formula & symmetry & theory & field gradient Vzz (In) [×10²¹ V/m²] & field gradient's asymmetry (In) & quadrupole coupling size (In) [MHz] & highest NQR line (In) [MHz] & field gradient Vzz (H) [×10²¹ V/m²] & field gradient's asymmetry (H) \\
\hline
In(SH)S & Pmn2$_1$, No. 31 & r²SCAN & 5.66 & 0.77 & 106 & 16.7 & 1.56 & 0.03 \\